DFT results

DD-RSH-CAM run on olivine-type Mg2SiS4, Si on the Mg site (Si_{Mg}), Wyckoff position 4a (0, 0, 0) finished: trap level E_t − E_v (+2/+1) = 2.13 eV, trap depth E_c − E_t (+2/+1) = 2.66 eV, trap level E_t − E_v (+1/0) = 2.29 eV, donor ionization energy (+1/0) = 2.50 eV, trap level E_t − E_v (0/−2) = 4.62 eV, trap depth E_c − E_t (0/−2) = 0.17 eV
HSE run on CaPdP2O7 [Imma], Li replacing Ca (Li_{Ca}) finished: acceptor ionization energy (0/−1) = 0.14 eV, trap depth E_c − E_t (0/−1) = 2.23 eV
HSE run on strontium nitrate (Sr(NO3)2) [Pa-3], Y replacing Sr (Y_{Sr}) finished: trap level E_t − E_v (+1/0) = 4.21 eV, donor ionization energy (+1/0) = 1.67 eV, acceptor ionization energy (0/−1) = 5.09 eV, trap depth E_c − E_t (0/−1) = 0.79 eV
r²SCAN run on 4H-SiC [P63mc], Cl on C's site next to N on C's site finished: trap level E_t − E_v (+3/+2) = 1.04 eV, trap level E_t − E_v (+2/+1) = 1.81 eV, trap level E_t − E_v (+1/0) = 2.11 eV, acceptor ionization energy (0/−1) = 2.59 eV
HSE run on diamond cubic silicon [Fd-3m], lattice vacancy (V_{Si}) finished: trap level E_t − E_v (+2/+1) = 0.09 eV, trap depth E_c − E_t (+2/+1) = 1.05 eV, trap level E_t − E_v (+1/0) = 0.15 eV, donor ionization energy (+1/0) = 1.00 eV, acceptor ionization energy (0/−1) = 0.71 eV, trap depth E_c − E_t (0/−1) = 0.43 eV
HSE run on Pb3GeO5 [P2_1], Tl replacing Pb (Tl_{Pb}), Wyckoff position 2a (0.01, 0, 0.02) finished: trap level E_t − E_v (+1/0) = 0.57 eV, donor ionization energy (+1/0) = 2.73 eV, acceptor ionization energy (0/−1) = 0.82 eV, trap depth E_c − E_t (0/−1) = 2.48 eV
HSE run on ordered In0.5Al0.5N [Pmc2_1], Al vacancy (V_{Al}) (remark: further charges may be stable) finished: trap level E_t − E_v (+3/+1) = 0.81 eV, trap depth E_c − E_t (+3/+1) = 1.69 eV, trap level E_t − E_v (+1/−2) = 1.80 eV, trap depth E_c − E_t (+1/−2) = 0.70 eV, trap level E_t − E_v (−2/−3) = 2.19 eV, trap depth E_c − E_t (−2/−3) = 0.32 eV
r2SCAN with HSE06 band edges run on Ca3SiO [Pnma], O vacancy (V_{O}) (remark: further charges may be stable) finished: trap level E_t − E_v (+1/0) = 0.13 eV, donor ionization energy (+1/0) = 0.49 eV
HSE run on θ-aluminium oxide [C2/m], native Al interstitial (Al_{i}) finished: trap level E_t − E_v (+3/+1) = 4.49 eV, trap depth E_c − E_t (+3/+1) = 2.10 eV
r2SCAN with HSE06 band edges run on barium silicofluoride (BaSiF6) [R-3m], B replacing Si (B_{Si}) finished: trap level E_t − E_v (+1/0) = 1.05 eV, donor ionization energy (+1/0) = 9.12 eV, acceptor ionization energy (0/−1) = 2.49 eV, trap depth E_c − E_t (0/−1) = 7.68 eV
r2SCAN with HSE06 band edges run on MgF2 [Pbcn], interstitial Li finished: trap level E_t − E_v (+1/0) = 9.41 eV, donor ionization energy (+1/0) = 0.25 eV
r²SCAN run on 2H-tungsten diselenide, Se vacancy paired with P replacing Se (V_{Se}–P_{Se}) (remark: at or just beyond a band edge in HSE06) finished: trap level E_t − E_v (+1/0) = -0.17 eV